r²SCAN run on monoclinic BaCuMgF7 (space group No. 14), at T = 600 K finished: a-axis lattice thermal conductivity of a single 100 nm grain = 1.2 W m⁻¹ K⁻¹, intragrain lattice thermal conductivity along b for a grain size of 100 nm = 1.3 W m⁻¹ K⁻¹, κ_L along c in a single 100 nm grain = 1.3 W m⁻¹ K⁻¹
r²SCAN+U run on V2O3F (space group Cmcm), at 300 K finished: a-axis lattice thermal conductivity of a single 100 nm grain = 13 W m⁻¹ K⁻¹, intragrain lattice thermal conductivity along b for a grain size of 100 nm = 9.5 W m⁻¹ K⁻¹, κ_L along c in a single 100 nm grain = 18 W m⁻¹ K⁻¹